Compound & Symmetry & System & Theory & ρ (paramagnetic, DMFT, T = 600 K) [μΩ-cm] & Paramagnetic DMFT Seebeck coefficient at 600 K [uV/K] \\
\hline
orthorhombic Ga2Fe3Mn3 & #47 & - & r²SCAN+DMFT at 600 K with a fixed double counting, paramagnetic, with an assumed rate for phonons & 142 & 0.0 \\
FeCo5Ga4 & P4/mmm & u: 6.9, double counting: fixed, bands: r2scan, kelvin: 600 & r²SCAN+DMFT at 600 K with U = 6.9 eV and a fixed double counting, paramagnetic, with an assumed rate for phonons & 114 & -20 \\